Computed values

| crystal | space group | method | result |
|---|---|---|---|
| WTeSe | C2/m | r²SCAN+rVV10 | elastic constant (C44) 51.7 GPa; elastic constant (C55) 29.7 GPa; elastic constant (C66) 22.7 GPa; elastic constant (C15) -10.0 GPa; elastic constant (C25) -18.4 GPa; elastic constant (C35) -48.9 GPa |
| AuCdSr$_{2}$ | Amm2 | PET-OMat-S (machine-learned potential) | shear modulus (Hill average) 12.05 GPa; Young's modulus (Hill average) 31.73 GPa; Poisson's ratio (Hill average) 0.317; longitudinal speed of sound in a polycrystal 2.708 km/s; transverse speed of sound in a polycrystal 1.402 km/s; elastic Debye temperature 145.9 K |
| Ibam SiSe2(100) on P63/mmc WSe2(0001) | - | r²SCAN+rVV10 with HSE06 band edges | valence offset (film less substrate) -1.11 eV; conduction offset (film less substrate) 0.127 eV |
| O$_{8}$SrTe$_{3}$ | C2/c | r²SCAN | nearest neighbours (Te–O) 1.87 Å; nearest neighbours (Sr–O) 2.49 Å |
| Mo2Al8Si | C2/m | r²SCAN | electrons per atom (filled shells, Mo 4d) 5.9; band centre from the Fermi level (filled shells, Mo 4d) -2.46 eV; electrons per atom (filled shells, Al 3p) 2.0; band centre from the Fermi level (filled shells, Al 3p) -4.15 eV; electrons per atom (filled shells, Si 3p) 2.5; band centre from the Fermi level (filled shells, Si 3p) -3.91 eV |
| Al$_{2}$MgO$_{6}$Pb | R3 | HSE06 | volume 10.0 Å³ per atom |
| Sr3Ge2B6O16 | P-1 | r²SCAN | density 4.10 g/cm³; energy above competing phases -8 meV/atom; cohesive energy 6.24 eV/atom |
| TaW3 | Fm-3m | r²SCAN | superconducting temperature at other mu star (0.10) 0.00 K; superconducting temperature at other mu star (0.16) 0.00 K |